## F6 Fe1 In1 [R-3, No. 148]
r²SCAN+U results
unit cell volume (hexagonal axes, Z = 3): 326.2 Å³
volume per atom: 13.59 Å³

## F6 Mn1 Y1 [Fm-3m, No. 225]
r²SCAN results
unit cell volume (32 atoms): 548.6 Å³

## Ge2SbGaTe5 [P3m1]
LDA results
unit cell volume (Z = 1): 243.2 Å³
volume per atom: 27.02 Å³

## L12 Ni₃Pt [Pm-3m, No. 221]
GGA-PBE results
unit cell volume (4 atoms): 48.88 Å³

## Co2 Ge1 La1 [R-3m, No. 166]
LDA results
unit cell volume (hexagonal axes, 12 atoms): 202.2 Å³

## Zr3ZnGa3Ge2 [P-62m]
AM05 results
unit cell volume: 153.0 Å³
number of formula units Z: 1

## cubic Cs₃AlF₆
MACE-MPA-0 (machine-learned potential) results
unit cell volume (40 atoms): 838.2 Å³
volume per atom: 20.96 Å³

## Li1 Mg1 Na1 Se2 [I-4m2, No. 119]
TM results
unit cell volume: 224.3 Å³
number of formula units Z: 2